Calculated properties

Sc3SiN2 (space group P63/mmc) by the RPA on the bulk modulus (on r2SCAN's orbitals) → bulk modulus in the random-phase approximation 156 GPa